| Compound | Symmetry | Method | Remark | Result |
|---|---|---|---|---|
| Ta₆Cu₄Ga₃ | Pnma | r2SCAN meta-GGA | - | unit cell volume 773.2 Å³; number of formula units Z 4 |
| InAs (indium arsenide) | P6₃/mmc | GFN1-xTB (tight binding) | doubtful: it relaxed to a cell whose proportions differ from the given one's by over 8% | unit cell volume (4 atoms) 76.60 Å³ |
| Ca2Te7O16 | C2 | HSE06 hybrid DFT | - | unit cell volume 874.5 Å³; number of atoms in the cell 50 |
| Ca₂Rh₃Ga | R3̄m | r2SCAN meta-GGA | - | unit cell volume (hexagonal axes) 318.2 Å³; number of formula units Z 3; volume per atom 17.68 Å³ |
| Sc₄As₂SbSe | P2/m | r2SCAN meta-GGA | - | unit cell volume (8 atoms) 174.4 Å³ |
| NaTlMn₂O₈ | I4̄ | r2SCAN meta-GGA | - | unit cell volume (24 atoms) 345.1 Å³ |
| Ni₂MnO₄ | Imma | r2SCAN meta-GGA | - | unit cell volume (28 atoms) 275.0 Å³ |
| TiNiSi₂ | Pmn2₁ | PET-OMat-S (machine-learned potential) | - | unit cell volume (8 atoms) 104.6 Å³ |
| BaAs₂O₆ | P4₁32 | GGA-PBEsol | - | unit cell volume (36 atoms) 472.0 Å³ |
| C14 zirconium dialuminide | - | OFR2 | - | unit cell volume (Z = 4) 208.7 Å³ |
| RbClO₂ | Cmcm | r2SCAN meta-GGA | - | unit cell volume 320.5 Å³; number of atoms in the cell 16 |
| GaAlP₂ | P3m1 | GGA-PBEsol | - | unit cell volume 81.18 Å³; number of formula units Z 1 |
| KBrF₂ | P6₃/mmc | BLYP | - | unit cell volume 207.5 Å³; number of atoms in the cell 8; volume per atom 25.94 Å³ |
| Zr₂Ni₁₂P₇ | P6̄ | GGA-PBE | - | unit cell volume (Z = 1) 250.9 Å³; volume per atom 11.95 Å³ |
| VFe | Fd3̄m | r2SCAN meta-GGA | - | unit cell volume 195.8 Å³; number of formula units Z 8 |
| MgAg2SiTeSe3 | Cc | GGA-PBEsol | - | unit cell volume (Z = 4) 837.9 Å³; volume per atom 26.18 Å³ |